Cs2F2I4Ru (I4/mmm) by HSE (remark: another spin order may be lower) → total magnetic moment per formula unit 2.00 μB
Rb3UCl7 (Cm) by r2SCAN+U → total magnetic moment per formula unit 2.00 μB
BIBO (BiBO) by r2SCANh → total magnetic moment per formula unit 0.00 μB
Ba3Sn2 (P4/mbm) by r²SCAN (remark: the magnetic order is undecided) → total magnetic moment per formula unit 0.43 μB
As4Rh (C2/c) by r2SCAN+rVV10 → total magnetic moment per formula unit 0.00 μB
GeS4SeZr2 (R3m) by r²SCAN → total magnetic moment per formula unit 0.00 μB
CrCuF8Tl4 (P4/mmm) by PBE+U (remark: another spin order may be lower) → total magnetic moment per formula unit 3.72 μB
CrIn3O6 (R-3) by r²SCAN (remark: the magnetic order is undecided) → total magnetic moment per formula unit 0.00 μB